- SrZnNi(PO4)2 in P-1: r²SCAN+U u_rms(Ni) along a at 298 K 0.071 angstrom, rms displacement u_rms of Ni along [010] at T = 298 K 0.077 angstrom, Ni c-axis RMS displacement at 298 K 0.076 angstrom, u_rms(P) along a at 298 K 0.064 angstrom, rms displacement u_rms of P along [010] at T = 298 K 0.073 angstrom, P c-axis RMS displacement at 298 K 0.072 angstrom
- layered boron nitride-structured BN(0001)–Ni(001) interface: r²SCAN+rVV10 (remark: this method failed its lab check) work of separation (WoS) 0.47 J/m2, interfacial work of adhesion (bounded above by 2γ of the metal) 0.47 J/m2, wetting angle 147 deg; vs observed: Ni on BN (cubic): work of adhesion = 0.465 J/m² (polycrystal, liquid metal, high pressure high temperature contact, from solidified droplets, wetting angle)
- CuGaTeS in Cc, Mg_Cu center, under the most favorable growth conditions for the defect: r²SCAN with HSE06 band edges (remark: further charges may be stable) formation energy at the VBM for charge state +1 0.09 eV, formation energy at the VBM for charge state -1 3.27 eV
- Cd4SeS2Te in Cm: HSE06 ω_max(Γ) of the simulation cell 258.9 1/cm
- NiZn7 in Fm-3m, -3.6% biaxial strain in the (111) plane: PBEsol volume 12.7 A^3/atom
- Sc₆IrSb₂ in P-62m: r²SCAN rigidity modulus 37.7 GPa, Young's modulus of elasticity 98.2 GPa, Poisson ratio 0.30, theoretical density 5.81 g/cm^3, modulus of hydrostatic compression 82.9 GPa, Ranganathan–Ostoja-Starzewski anisotropy index 0.59
- V₂CoNiSi₂ in P-4m2, biaxial ε∥ = +1%, (001) plane: PBEsol density of electronic states g(E) within roughly 0.2 eV on either side of the Fermi level 1.085 states/eV per atom, max. atomic spin moment ms 0.185 μ_B, energy relative to the unstrained structure 2.575 meV/atom, mean in-plane stress (negative in compression) 3.189 GPa
- Cu₂Au₈Sn in C2/m: r²SCAN number of 5p electrons per tin atom in filled states 2.8, centroid of the occupied Sn 5p PDOS (EF = 0) -4.35 eV
- TlSbO₂ in C2/c, T = 300 K: r²SCAN+rVV10 median velocity of phonons carrying heat along the best-conducting direction 1.9 km s⁻¹, median phonon lifetime (heat-carrying modes, κ_max direction) 8.0 ps
- film of VN(100) on YAlO₃(001), coincidence cell 2: r²SCAN+rVV10 with HSE06 band edges (remark: this method failed a lab check: a barrier's change between two metals on one substrate) n-type Schottky barrier height 3.11 eV, p-type Schottky barrier height 4.25 eV
- h-BN-type MgO: r²SCAN bulk modulus B 138 GPa; vs observed: MgO (periclase, Fm-3m): bulk modulus = 162.2 GPa (adiabatic, ultrasonic)
- Rb(N₂)(N₃) in Pmmn: r²SCAN+rVV10 shifted to the HSE06 gap na(589 nm) 1.49, n (E ∥ b, λ = 589 nm) 2.01, nc(589 nm) 1.48